Calculated properties

formula	space group	case	theory	remark	result
In4SeS5	Pmmn	holes	r2SCAN+SOC	The undoped crystal's own electrons and holes change the coefficient by 10 μV/K or more up to 10¹⁹ per cm³ at 900 K, and the second set's often at heavier doping and lower temperature too. Those values hang on the gap, and on giving electrons and holes the same relaxation time. r2SCAN usually makes a gap too narrow. HSE06 gives these bands a gap of 1.27 eV	Seebeck coefficient α for a doping density of 1e+18/cm³ at 900 K 46 μV/K; Seebeck coefficient α for a doping density of 1e+19/cm³ at 900 K 522 μV/K; Seebeck coefficient α for a doping density of 1e+20/cm³ at 900 K 343 μV/K; Seebeck coefficient α for a doping density of 1e+21/cm³ at 900 K 159 μV/K
CaAgBi	P63mc	holes	HSE06+SOC	-	Seebeck coefficient α for a doping density of 1e+18/cm³ at 900 K -70 μV/K; Seebeck coefficient α for a doping density of 1e+19/cm³ at 900 K -64 μV/K; Seebeck coefficient α for a doping density of 1e+20/cm³ at 900 K -2 μV/K
barium metatantalate	No. 162	holes	HSE06+SOC	-	Seebeck coefficient α for a doping density of 1e+18/cm³ at 900 K 727 μV/K; Seebeck coefficient α for a doping density of 1e+19/cm³ at 900 K 530 μV/K; Seebeck coefficient α for a doping density of 1e+20/cm³ at 900 K 338 μV/K; Seebeck coefficient α for a doping density of 1e+21/cm³ at 900 K 180 μV/K
BiSF	Pnma	holes	r2SCAN+SOC	-	Seebeck coefficient α for a doping density of 1e+18/cm³ at 900 K 808 μV/K; Seebeck coefficient α for a doping density of 1e+19/cm³ at 900 K 610 μV/K; Seebeck coefficient α for a doping density of 1e+20/cm³ at 900 K 412 μV/K; Seebeck coefficient α for a doping density of 1e+21/cm³ at 900 K 216 μV/K